Calculated properties

Formula & Symmetry & Case & Theory & Result & lab value \\
\hline
GdMg2Au3 & P-3m1 & - & r2SCAN & shear modulus 30 GPa; Young's modulus 79 GPa & - \\
ZrAu$_{2}$In & Fm$\bar{3}$m, no. 225 & keeping the ZrCu$_{2}$In lattice & PBEsol & mean distance to the nearest neighbour 2.748 Å; mean distance from the Au site to its 8 nearest neighbours 2.748 Å & - \\
Mg$_{3}$In & I4/mmm, no. 139 & - & PBEsol & density 3.51 g/cm³; states at Fermi level 0.40 per eV per atom & - \\
Sr$_{2}$MnReO$_{6}$ & C2/m, no. 12 & - & r2SCAN & net magnetic moment 0.00 μB per atom & Sr2MnReO6 (double perovskite, P21/c): saturation moment per atom = 0.28 μB (4.2 K, at 5 T) \\
LaPdH$_{3}$ & Pm$\bar{3}$m, no. 221 & - & anisotropic Eliashberg theory in PBEsol & superconducting temperature by anisotropic Eliashberg theory 0.2 K & - \\
HfO2 & P63/mmc & - & r2SCAN & density 11.25 g/cm³; energy above competing phases 654 meV/atom; cohesive energy 7.16 eV/atom & HfO2 (phase not stated): density = 10.2 g/cm³, cohesive energy = 7.815 eV per atom (heats of formation) \\
NaCu$_{3}$Co$_{4}$O$_{12}$ & Im$\bar{3}$, no. 204 & double counting: following, kelvin: 600 & PBEsol+DMFT at 600 K, paramagnetic & paramagnet's gap by DMFT 0.0 eV; mass enhancement by DMFT 1.8; electronic heat capacity coefficient γ by DMFT, per formula unit 114.5 mJ/(mol K²); paramagnet's largest lasting local moment along one axis by DMFT 0.6 μB; largest instantaneous local moment along one axis by DMFT 1.46 μB & - \\
Cr$_{4}$FeB$_{3}$ & I4/mcm, no. 140 & - & r2SCAN & shear modulus 200 GPa; Young's modulus 477 GPa & - \\
KCo$_{4}$S$_{4}$ & Cmmm, no. 65 & - & r2SCAN & calculated band gap 0.00 eV & - \\
Mg$_{2}$Cd & Fm$\bar{3}$m, no. 225 & keeping the Mg$_{2}$Sn lattice & PBEsol & resistivity at 300 K 7.0 μΩ cm & - \\
La$_{3}$Al$_{2}$Si$_{2}$ & Immm, no. 71 & - & r2SCAN & formation energy -0.72 eV per atom & - \\
NbIr & P4/mmm & - & optB88-vdW & formation energy -0.57 eV per atom & - \\